CuPO3F in P-1
functional: DFT-r2SCAN
electrons per atom (filled shells, Cu 3d): 9.2
band centre from the valence band top (filled shells, Cu 3d): -1.85 eV
electrons per atom (filled shells, P 3p): 1.0
band centre from the valence band top (filled shells, P 3p): -6.02 eV
electrons per atom (filled shells, O 2p): 5.1
band centre from the valence band top (filled shells, O 2p): -3.65 eV

Ca3In2Si3O12 in Ia-3d, O vacancy
functional: DFT-HSE06
remark: further charges may be stable
transition level above valence band (+2/0): 3.37 eV
transition level below conduction band (+2/0): 2.29 eV

SrCaIrO6 in P-31c, #163
functional: DFT-HSE06
theoretical band gap: 0.0 eV

Ag2BeSnS4 in I-4
functional: DFT-r2SCAN
largest Pockels coefficient: 5.85 pm/V
largest n3r: 101 pm/V
largest n3r over the permittivity along the field: 10.6 pm/V

SrAuGa6 in P4/mmm, #123
functional: DFT-r2SCAN
wavelength (dip in reflectance): 620 nm
reflectance (dip in reflectance): 54 %

SrMg2Sb2 in P-3m1, #164, temp. 600 K
functional: r2SCAN+rVV10
median free path (heat carriers): 21 nm
median speed (heat carriers): 2.1 km/s
median lifetime (heat carriers): 9.9 ps

VCuGa in I4mm
functional: DFT-r2SCAN
elastic constant (C11): 240 GPa
elastic constant (C12): 52.7 GPa
elastic constant (C13): 107 GPa
elastic constant (C33): 192 GPa
elastic constant (C44): 103 GPa
elastic constant (C66): 35.7 GPa

KSrMnCl6 in C2/c, #15
functional: r2SCAN+U+rVV10
electron density of states mass: 8.0 m_e
effective density of conduction states at 300 K: 5.7e+20 per cm³
distance to the next conduction band of its spin: 0.00 eV
distance to the conduction bottom of the other spin: 2.68 eV
hole mass: 21 m_e
hole density of states mass: 11 m_e

HfAuB in Cmcm, #63
functional: DFT-r2SCAN
field gradient Vzz (B): 0.53 ×10²¹ V/m²

Sr4Hf3SnO12 in P-1, #2
functional: DFT-r2SCAN
electron density of states mass: 0.48 m_e
effective density of conduction states at 300 K: 8.3e+18 per cm³
distance to the next conduction band: 0.03 eV
hole mass: 4.1 m_e
hole density of states mass: 7.0 m_e
effective density of valence states at 300 K: 4.7e+20 per cm³

BaPb3S4 in Cmmm, #65, +0.8% [010] uniaxial strain
functional: DFT-r2SCAN
theoretical smallest direct gap: 1.229 eV

SrRuSb2 in P4/nmm, #129
functional: r2SCAN+rVV10
absorption of a small sphere in water (400 to 700 nm): 21 μm²/μm³
absorption of a small sphere in water (700 to 1350 nm): 5.2 μm²/μm³

MnGa2In6 in P-62m
functional: DFT-HSE06
density of states within about 0.2 eV of the Fermi level: 0.417 states/eV per atom
largest spin moment on one atom: 4.506 μB

Fm-3m ThN(111) on P63/mmc Ru(0001), fit 2
functional: r2SCAN+rVV10
work of separation: 4.32 J/m²
shortest distance across: 2.68 Å
contact potential: -1.44 eV

Zr2NiP in P21/m, #11
functional: DFT-r2SCAN
mean on site force constant (Zr): 154 N/m
mean on site force constant (Ni): 126 N/m
mean on site force constant (P): 169 N/m

Zr3Rh2AuAl3 in P-62m, #189
functional: DFT-r2SCAN
reflectance (450 nm): 51 %
reflectance (550 nm): 58 %
reflectance (633 nm): 56 %
reflectance (650 nm): 58 %

Fm-3m CaO(100) on R-3m RbTmO2(10-11), fit 2
functional: r2SCAN+rVV10
work of separation: 0.377 J/m²
shortest distance across: 2.48 Å
interface dipole: 2.44 eV

lithium metathiogermanate (Li2GeS3) in Cmc21, #36
functional: evGW0 from r2SCAN
least direct gap by evGW0: 4.84 eV

marcasite-type nickel diselenide
functional: r2SCAN+SOC
theoretical band gap: 0.0 eV

ErAgSi in P-62m, #189
functional: DFT-HSE06
undoped conductivity over relaxation time (300 K): 41 ×10¹⁸ per Ω m s
undoped conductivity over relaxation time (600 K): 44 ×10¹⁸ per Ω m s
undoped conductivity over relaxation time (900 K): 49 ×10¹⁸ per Ω m s

SrSc2(SeO3)4 in P-1, #2, point defect Sr_i
functional: r2SCAN with HSE06 band edges
remark: further charges may be stable
zero phonon line (hole capture at charge 0): 2.84 eV
relaxation energy (hole capture at charge 0): 0.96 eV
mean phonon energy (hole capture at charge 0): 66 meV
classical barrier to nonradiative capture (hole capture at charge 0): 0.93 eV
emission peak if radiative (hole capture at charge 0): 1.89 eV
emission width at 300 K (hole capture at charge 0): 0.64 eV

BaBe2AsP in I4mm, #107
functional: DFT-r2SCAN
electrons per atom (filled shells, Ba 5p): 6.0
band centre from the valence band top (filled shells, Ba 5p): -13.86 eV
electrons per atom (filled shells, As 4s): 1.4
band centre from the valence band top (filled shells, As 4s): -10.51 eV
electrons per atom (filled shells, As 4p): 4.1
band centre from the valence band top (filled shells, As 4p): -2.68 eV

MgLa2InN in P4/mmm, #123
functional: PET-OMat-S (machine-learned potential)
volume: 24 Å³ per atom

CaSnCl4 in C2/m, #12
functional: DFT (LDA)
volume: 26 Å³ per atom